Calculated properties

β-Ga2O3 (C2/m), iron–lithium defect pair (Fe_Ga–Li_i) by HSE (remark: shallow levels aren't counted) => q_max (most positive stable charge) 2 e, lowest stable charge state 0 e
monoclinic HfO2 (P21/c), nitrogen–nitrogen defect pair (N_O–N_O) by HSE (remark: N_O–N_O(+6) may not be converged; shallow levels aren't counted) => q_max (most positive stable charge) 6 e
wurtzite GaN, carbon–manganese defect pair (C_N–Mn_Ga) by HSE (remark: shallow levels aren't counted) => q_max (most positive stable charge) 1 e, lowest stable charge state -2 e
α-quartz SiO2, magnesium–zirconium defect pair (Mg_Si–Zr_Si) by HSE (remark: Mg_Si–Zr_Si(0) has rearranged away from the named sites; the host may rearrange around Mg_Si–Zr_Si(0); shallow levels aren't counted) => q_max (most positive stable charge) 0 e
periclase (MgO), boron–boron defect pair (B_Mg–B_Mg) by HSE (remark: shallow levels aren't counted) => q_max (most positive stable charge) 2 e, lowest stable charge state -1 e
4H-SiC (P63mc), phosphorus–vacancy defect pair (P_C–v_C) by HSE (remark: shallow levels aren't counted) => q_max (most positive stable charge) 3 e, lowest stable charge state -1 e
h-BN (P63/mmc), missing boron atom by HSE (remark: v_B can rearrange into a lower defect; shallow levels aren't counted) => q_max (most positive stable charge) 0 e
wurtzite AlN (P63mc), zirconium–vacancy defect pair (Zr_Al–v_N) by HSE (remark: shallow levels aren't counted) => q_max (most positive stable charge) 3 e, lowest stable charge state -2 e
wurtzite BeO (P63mc), lithium–vacancy defect pair (Li_Be–v_O) by HSE (remark: shallow levels aren't counted) => q_max (most positive stable charge) 1 e
zinc blende GaAs (F-43m), copper–indium defect pair (Cu_Ga–In_Ga) by HSE (remark: shallow levels aren't counted) => q_max (most positive stable charge) 0 e, lowest stable charge state -2 e